RhNi<sub>3</sub>Ca<sub>2</sub>Si<sub>4</sub> (P-4m2, #115) was studied in r²SCAN, where its 3d orbital population per Ni atom (occupied states) equals 8.9, its occupied Ni 3d band centre relative to E<sub>F</sub> equals -2.37 eV, its 4d orbital population per Rh atom (occupied states) equals 8.5, its occupied Rh 4d band centre relative to E<sub>F</sub> equals -3.46 eV, its 3p orbital population per Si atom (occupied states) equals 3.1 and its occupied Si 3p band centre relative to E<sub>F</sub> equals -3.54 eV.
Within r²SCAN, Al<sub>8</sub>NbZr<sub>3</sub> (R3m, #160) is found to have an elastic modulus c<sub>11</sub> of 259 GPa, an elastic modulus c<sub>12</sub> of 60.4 GPa, an elastic modulus c<sub>13</sub> of 65.0 GPa, an elastic modulus c<sub>33</sub> of 254 GPa, an elastic modulus c<sub>44</sub> of 104 GPa and an elastic modulus c<sub>14</sub> of 6.0 GPa.
a film of orthorhombic KO(010) on cubic GeTe(100) was studied in r2SCAN+rVV10 with HSE06 band edges, where its barrier height for holes going from KO to GeTe equals -0.713 eV and its barrier height for electrons going from GeTe to KO equals 3.24 eV.
Au<sub>2</sub>Ba<sub>5</sub>O<sub>8</sub> (I4/mmm, #139) was studied in r²SCAN, where its electron–LO-phonon coupling constant α<sub>e</sub> equals 2.59, its binding energy of the electron polaron equals 99 meV, its electron-polaron mass m<sub>pol</sub> equals 1.0 m_0, its Fröhlich polaron coupling constant for holes equals 4.54, its E<sub>bind</sub> of the hole polaron equals 180 meV and its polaron-renormalized hole effective mass equals 6.5 m_0.
Sc4In2GaN7 (I4mm) (+1.6% uniaxial strain along [001]) was studied in GGA-PBEsol (remark: doubtful: the gap is so narrow that the bands may be crossed or inverted), where its computed smallest valence-to-conduction band gap at the same k-point equals 0.237 eV.
Co on Ta's site in TaVO5 (P21/c) (site 4e at 0.06 0.25 0.36) was studied in r2SCAN with HSE06 band edges, where its no-phonon line energy for electron trapping by the defect in charge state -1 equals 2.17 eV, its d<sub>FC</sub> (electron capture, initial charge state -1) equals 0.57 eV, its average phonon energy ⟨ħω⟩ for electron trapping at a defect of charge -1 equals 110 meV, its lower limit of the Huang-Rhys parameter for electron capture at q = -1 equals 5.2, its classical energy barrier to non-radiative electron capture by the defect in charge state -1 equals 1.12 eV and its emission peak energy for radiative electron capture in charge state -1 equals 1.60 eV.
Within HISS, MgSnHg2S4 (I-42m) is found to have a computed band gap of 1.39 eV.
Within r²SCAN, Fe2P-type Mn<sub>2</sub>P(11-21) surface (P-62m, #189) (top layer MnP, then Mn and, on the other side, top layer 2 P, then 2 Mn) is found to have an averaged surface energy E<sub>surf</sub> of 1.37 J m-2 and a tensile surface stress averaged over both faces and all in-plane directions of -0.1 N/m.
Ta<sub>3</sub>HfSi<sub>2</sub> (Fmm2, #42) was studied in r²SCAN (remark: metallic, and in good metals electrons carry most of the heat), where its κ<sub>e</sub> (Wiedemann–Franz, 300 K) equals 22 W/m·K, its B/G equals 1.58, its longitudinal sound velocity equals 5.40 km s⁻¹, its transverse sound velocity equals 3.17 km s⁻¹, its average speed of sound equals 3.51 km s⁻¹, its Debye temp. equals 410 K and its κ<sub>min</sub> equals 1.0 W/m·K.
hexagonal NiMnGe (P6<sub>3</sub>/mmc, #194) was studied in r2SCAN + SOC, where its m<sub>L</sub>(Ni) with spins along the c direction equals 0.006 μ_B and its orbital moment per Ni atom (M ∥ a) equals 0.008 μ_B.
Within r²SCAN, CrInMnSe<sub>3</sub> (Cmcm, #63) is found to have an In NQCC (absolute value) of 115 MHz, an In NQR frequency ν<sub>NQR</sub> (highest line) of 19.1 MHz, an EFG V<sub>zz</sub> (Cr) of 2.21 ×10²¹ V/m², an asymmetry parameter of the electric field gradient at Cr of 0.07, a Cr NQCC (absolute value) of 8.03 MHz and a Cr NQR frequency ν<sub>NQR</sub> (highest line) of 4.02 MHz.
U<sub>2</sub>PaCs<sub>3</sub>Te<sub>6</sub> (C2/m, #12) was studied in r2SCAN+rVV10, where its mean atomic volume equals 40.0 Å³ per atom.